Simulation summary

According to r2SCAN, La2CoN3 (Immm) has a formation energy of -1.1 eV/atom. At the SCAN+rVV10 level, Be2Si2BiSb3 (C2) shows a formation energy of 0.1 eV/atom. According to r2SCAN+U, a substitutionally disordered alloy of Ni0.75Mn0.25O (Fm-3m) has a formation energy of -1.4 eV/atom. At the r2SCAN+rVV10 level, AgGaGeSe4 (I-4) shows a formation energy of -0.4 eV/atom.